Computed values

r²SCAN gives Cu9Ag [Pmmm, no. 47] an energy above the convex hull of 42 meV per atom, a cohesion energy of 3.75 eV per atom, a Fermi-level density of states of 0.28 per eV per atom, a γ_bare of 6.6 mJ/(mol K²) and a mass density of 9.36 g/cm3.

r²SCAN gives Ag2F5 [C2/c, no. 15] an energy above the convex hull of 53 meV per atom, a cohesion energy of 2.65 eV per atom, a Fermi-level density of states of 0.30 per eV per atom, a γ_bare of 4.90 mJ/(mol K²) and a mass density of 5.12 g/cm3.

r2SCAN+U gives spinel MnRh2O4 a constant-volume heat capacity (Cv, 50 K) of 14.0 J/(mol K), a constant-volume heat capacity (Cv, 100 K) of 44.1 J/(mol K), a constant-volume heat capacity (Cv, 200 K) of 98.7 J/(mol K), a constant-volume heat capacity (Cv, 298 K) of 130.2 J/(mol K), a constant-volume heat capacity (Cv, 600 K) of 161.7 J/(mol K) and a constant-volume heat capacity (Cv, 1000 K) of 169.4 J/(mol K).

r²SCAN gives Mn4Ni5Zn [P4/mmm, no. 123] an energy above the convex hull of 6 meV per atom, a cohesion energy of 4.05 eV per atom, a Fermi-level density of states of 0.40 per eV per atom, a γ_bare of 9.5 mJ/(mol K²) and a mass density of 7.84 g/cm3.

GGA-PBEsol gives ordered InP0.5As0.25Sb0.25 [I-4, no. 82] a minimum optical phonon frequency ω_min at the Γ point (imaginary modes negative) of 49.36 cm⁻¹, an average linear CTE at 300 K of 4.419 ppm/°C, a Grüneisen coefficient at a temperature of 300 K of 0.544, a constant-pressure heat capacity (Cp) at 300 K of 46.82 J/(mol K) and a 298.15 K entropy of 74.18 J/(mol K).

r²SCAN gives BaCu3 [R-3m, no. 166] an energy above the convex hull of 0.0 meV per atom, a cohesion energy of 3.46 eV per atom, a Fermi-level density of states of 0.41 per eV per atom, a γ_bare of 3.84 mJ/(mol K²) and a mass density of 6.38 g/cm3.

PET-MAD, harmonic, at constant volume, on a structure that the potential relaxed and DFT didn't gives Zn3BN3 [P63/m, no. 176] a harmonic heat capacity at 298 K by a learned potential of 119.0 J/(mol K).

r²SCAN gives AuSiP [R3m, no. 160] a vibrational entropy at 50 K of 18.6 J/(mol K), a vibrational entropy at 100 K of 38.1 J/(mol K), a vibrational entropy at 200 K of 68.7 J/(mol K), a vibrational entropy at 298 K of 92.4 J/(mol K), a vibrational entropy at 600 K of 139.8 J/(mol K) and a vibrational entropy at 1000 K of 177.0 J/(mol K).